DFT results

Formula & Space group & Case & Method & p-type carrier mobility at 300 K computed with AMSET [cm² V⁻¹ s⁻¹] & μh (AMSET, 300 K, second-best axis) [cm² V⁻¹ s⁻¹] & Ratio of POP to total scattering rate for holes in the pristine crystal at T = 300 K [%] & 1/τ_POP (holes, pure crystal, 300 K) [per ps] & Hole mobility at p = 10¹⁹ cm⁻³ and 300 K (AMSET) [cm² V⁻¹ s⁻¹] & σ (p = 10¹⁹ cm⁻³, 300 K, AMSET) [S/cm] \\
\hline
LaPdBi & F-43m & temperature: 300, bands: hse06, carriers: holes, doping: 19 & AMSET without the carriers' screening of phonons (r²SCAN's bands fitted to HSE06's, with spin-orbit coupling) & 959 & 959 & 95 & 7.2 & 490 & 786 \\